First-principles data

DFT (r2SCAN) gives Ni5GeB [P4/mmm, no. 123] a spectral extent of optical hyperbolicity of 0.00 eV and an average interband ε₂ between 800 and 2500 nm of 45.
DFT (r2SCAN) predicts that CuMgCa [P-62m, no. 189] has a spectral extent of optical hyperbolicity of 0.00 eV and an average interband ε₂ between 800 and 2500 nm of 34.
DFT (r2SCAN) predicts that TiNiSi-type AlPdY has a spectral extent of optical hyperbolicity of 0.00 eV and an average interband ε₂ between 800 and 2500 nm of 37.
DFT (r2SCAN) gives Nb5Ti [C2/m, no. 12] a spectral extent of optical hyperbolicity of 0.00 eV and an average interband ε₂ between 800 and 2500 nm of 55.
DFT (r2SCAN) predicts that Pd3HfSc2 [Cmmm, no. 65] has a spectral extent of optical hyperbolicity of 0.00 eV and an average interband ε₂ between 800 and 2500 nm of 22.
DFT (r2SCAN) predicts that HfTiSi [P-62m] has a spectral extent of optical hyperbolicity of 0.00 eV and an average interband ε₂ between 800 and 2500 nm of 35.
DFT (r2SCAN) gives In3RhZr12 [P4/mmm, no. 123] a spectral extent of optical hyperbolicity of 0.00 eV and an average interband ε₂ between 800 and 2500 nm of 54.
DFT (r2SCAN) predicts that GaZn4Mg5 [P4/mmm, no. 123] has a spectral extent of optical hyperbolicity of 0.00 eV and an average interband ε₂ between 800 and 2500 nm of 58.
r2SCAN+rVV10 gives BiPdBa [P-6m2, no. 187] a spectral extent of optical hyperbolicity of 0.41 eV and an average interband ε₂ between 800 and 2500 nm of 10.
DFT (r2SCAN) predicts that Ir3Zr2Mg2 [R-3m, no. 166] has a spectral extent of optical hyperbolicity of 0.00 eV and an average interband ε₂ between 800 and 2500 nm of 37.
DFT (r2SCAN) gives LaCuGa11 [C2/m] a spectral extent of optical hyperbolicity of 0.00 eV and an average interband ε₂ between 800 and 2500 nm of 105.
DFT (r2SCAN) gives Pt6Ca2Sb [C2/m, no. 12] a spectral extent of optical hyperbolicity of 0.00 eV and an average interband ε₂ between 800 and 2500 nm of 42.
DFT (r2SCAN) predicts that CaCoSi2 [Cmcm] has a spectral extent of optical hyperbolicity of 0.00 eV and an average interband ε₂ between 800 and 2500 nm of 22.
DFT (r2SCAN) predicts that ordered LaIn0.25Al0.75 [R-3m, no. 166] has a spectral extent of optical hyperbolicity of 0.00 eV and an average interband ε₂ between 800 and 2500 nm of 37.
DFT (r2SCAN) gives AgPd3Y2Si4 [P-4m2, no. 115] a spectral extent of optical hyperbolicity of 0.00 eV and an average interband ε₂ between 800 and 2500 nm of 25.
DFT (r2SCAN) predicts that TaNb12Pd3 [Pmmm] has a spectral extent of optical hyperbolicity of 0.00 eV and an average interband ε₂ between 800 and 2500 nm of 76.
DFT (r2SCAN) gives CrCoNi2 [I-4m2] a spectral extent of optical hyperbolicity of 0.00 eV and an average interband ε₂ between 800 and 2500 nm of 50.
DFT (r2SCAN) gives AlSr2Si [Amm2, no. 38] a spectral extent of optical hyperbolicity of 0.31 eV and an average interband ε₂ between 800 and 2500 nm of 8.6.
DFT (r2SCAN) gives Cu10MgSc [Pmmm, no. 47] a spectral extent of optical hyperbolicity of 0.00 eV and an average interband ε₂ between 800 and 2500 nm of 41.
DFT (r2SCAN) predicts that Ni4AlSi [Pmc21] has a spectral extent of optical hyperbolicity of 0.00 eV and an average interband ε₂ between 800 and 2500 nm of 54.
DFT (r2SCAN) predicts that AlGa3Ag4Ba2 [P-4m2, no. 115] has a spectral extent of optical hyperbolicity of 0.00 eV and an average interband ε₂ between 800 and 2500 nm of 36.
DFT (r2SCAN) predicts that In2MgLa3 [P-3m1, no. 164] has a spectral extent of optical hyperbolicity of 0.00 eV and an average interband ε₂ between 800 and 2500 nm of 34.
r2SCAN+rVV10 predicts that Mo3K2As3 [P-6m2, no. 187] has a spectral extent of optical hyperbolicity of 0.00 eV and an average interband ε₂ between 800 and 2500 nm of 4.8.
DFT (r2SCAN) predicts that Al4PtPd3La2 [P-4m2, no. 115] has a spectral extent of optical hyperbolicity of 0.00 eV and an average interband ε₂ between 800 and 2500 nm of 38.
DFT (r2SCAN) predicts that RhTi2 [Cmcm, no. 63] has a spectral extent of optical hyperbolicity of 0.00 eV and an average interband ε₂ between 800 and 2500 nm of 45.
DFT (r2SCAN) gives BaPt2BiAs [P21/m] a spectral extent of optical hyperbolicity of 0.00 eV and an average interband ε₂ between 800 and 2500 nm of 30.
DFT (r2SCAN) predicts that CaAu2In5 [Immm] has a spectral extent of optical hyperbolicity of 0.00 eV and an average interband ε₂ between 800 and 2500 nm of 56.
DFT (r2SCAN) gives Au4MgSc3 [R-3m, no. 166] a spectral extent of optical hyperbolicity of 0.00 eV and an average interband ε₂ between 800 and 2500 nm of 31.
DFT (r2SCAN) gives Y4Ir2Au [R-3m] a spectral extent of optical hyperbolicity of 0.00 eV and an average interband ε₂ between 800 and 2500 nm of 24.
DFT (r2SCAN) gives Pt2Pd4La2Si [I4/mmm, no. 139] a spectral extent of optical hyperbolicity of 0.00 eV and an average interband ε₂ between 800 and 2500 nm of 40.
DFT (r2SCAN) gives Zn6Au5Ag [Cmmm, no. 65] a spectral extent of optical hyperbolicity of 0.00 eV and an average interband ε₂ between 800 and 2500 nm of 15.
DFT (r2SCAN) gives AuRh3B [R-3m, no. 166] a spectral extent of optical hyperbolicity of 0.00 eV and an average interband ε₂ between 800 and 2500 nm of 54.